Simulation summary

According to r2SCAN, orthorhombic LaCoGa (Pnma, no. 62) has a magnetic moment per atom of 0.0 Bohr magnetons per atom.